{"compound": "S1 Sn2 Te1(0 1 0) surface", "space_group": "Pmc21, No. 26", "system": "film thickness 13.8 Å", "method": "r2SCAN", "remark": "doubtful: the cells may differ in a second way, such as a distortion that only some of them made, so their differences needn't come from the stated change", "surface energy [J/m²]": 0.26}
{"compound": "HBO2", "space_group": "P1", "system": "(1-20) surface", "method": "r2SCAN", "surface energy [J/m²]": 0.32}
{"compound": "Cd2SbAs2I", "space_group": "C2/c", "system": "(110) surface", "method": "r²SCAN+rVV10", "surface energy [J/m²]": 0.39}
{"compound": "Mn2Co3Si", "space_group": "P63/mmc", "system": "(0001) surface", "method": "r2SCAN", "surface energy [J/m²]": 2.12}
{"compound": "Fe1 Sc1 Zr2(0 0 1) surface", "space_group": "Pnma, No. 62", "system": "film thickness 8.5 Å", "method": "PBEsol", "surface energy [J/m²]": 1.79}
{"compound": "O8 Pb1 Rb2 Se2(01-12) surface", "space_group": "R-3m, No. 166", "system": "O-terminated, with Rb beneath", "method": "r2SCAN", "surface energy [J/m²]": 0.32}
{"compound": "Mg2SnSiAs4", "space_group": "I-4", "system": "(100) surface, 12.0 Å film", "method": "MACE-MPA-0 (machine-learned potential)", "surface energy [J/m²]": 0.72}
{"compound": "Ba1 Ge1 Mg3 N4(0 1 0) surface", "space_group": "Cm, No. 8", "method": "r2SCAN", "surface energy [J/m²]": 1.42}
{"compound": "Hf2 Mg1 S4(0 0 1) surface", "space_group": "C2/m, No. 12", "system": "film thickness 11.0 Å", "method": "PET-OMat-S (machine-learned potential)", "surface energy [J/m²]": 1.55}
{"compound": "SrTi2O5", "space_group": "C2", "system": "(20-1) surface", "method": "r2SCAN", "surface energy [J/m²]": 1.02}
{"compound": "Ir1 Li1 Mo3 O8(11-20) surface", "space_group": "P63mc, No. 186", "method": "r²SCAN+U", "surface energy [J/m²]": 1.53}
{"compound": "tetragonal BaNi2As2(1 0 3) surface", "space_group": "I4/mmm, No. 139", "system": "spin polarization neglected", "method": "r2SCAN", "surface energy [J/m²]": 0.59}
{"compound": "BaTiOF4", "space_group": "Pbcm", "system": "(010) surface, ending in 3 F over Ba", "method": "r2SCAN", "surface energy [J/m²]": 0.39}
{"compound": "As1 Ca1 N1 Ni1(1 0 0) surface", "space_group": "P4/nmm, No. 129", "system": "film thickness 3.7 Å", "method": "MACE-MPA-0 (machine-learned potential)", "surface energy [J/m²]": 0.90}
{"compound": "CaAl2Se2S2", "space_group": "Cccm", "system": "(011) surface, ending in SeS over Al", "method": "r2SCAN", "surface energy [J/m²]": 0.21}
{"compound": "TiCrP", "space_group": "P-62m", "system": "(10-10) surface, ending in Ti over P", "method": "r2SCAN", "surface energy [J/m²]": 2.26}
{"compound": "double perovskite Sr2LuIrO6(1 0 -1) surface", "system": "O-terminated, with O and O beneath", "method": "r2SCAN", "surface energy [J/m²]": 1.48}
{"compound": "B4 Er1 W1(0001) surface", "space_group": "P6/mmm, No. 191", "method": "r2SCAN", "surface energy [J/m²]": 2.56}
{"compound": "CdGeN2", "space_group": "Pna21", "system": "(010) surface, 13.7 Å film", "method": "HSEsol+SOC", "remark": "doubtful: it includes the strain energy of another functional's geometry", "surface energy [J/m²]": 1.70}
{"compound": "Ca1 Ga2 Ni2(1 0 0) surface", "space_group": "P4/nmm, No. 129", "system": "film thickness 4.1 Å", "method": "HISS", "remark": "doubtful: it includes the strain energy of another functional's geometry", "surface energy [J/m²]": 1.01}
{"compound": "La5Cu5O13", "space_group": "P4/m", "system": "(110) surface, ending in half a plane of LaCuO over O", "method": "r2SCAN", "surface energy [J/m²]": 1.09}
{"compound": "Mg1 Ni2 Sn1(1 1 1) surface", "space_group": "Fm-3m, No. 225", "system": "spin polarization neglected", "method": "r2SCAN", "surface energy [J/m²]": 1.37}
{"compound": "C1 Hf1 N1 Ti1(1 1 0) surface", "space_group": "P4/mmm, No. 123", "system": "film thickness 8.8 Å", "method": "PET-OMat-S (machine-learned potential)", "surface energy [J/m²]": 1.31}
{"compound": "B3 H8 Na1(0 1 1) surface", "space_group": "Pmn21, No. 31", "method": "r²SCAN+rVV10", "surface energy [J/m²]": 0.19}